Computed values

According to vdW-DF-cx, NbS2ICl [P-1] has a cell volume (Z = 2) of 247.3 Å³.
According to PBEsol, MgYZn2Pb [I-4m2] has a conventional cell volume of 211.4 Å³ and a number of atoms in the cell of 10.
At the r²SCAN level, BaLaN4 [C2] shows a unit cell volume of 195.7 Å³, a number of formula units Z of 2 and a volume per atom of 16.31 Å³.
At the PBEsol level, LaLuO3 [Pm-3m] shows a unit cell volume (Z = 1) of 74.03 Å³.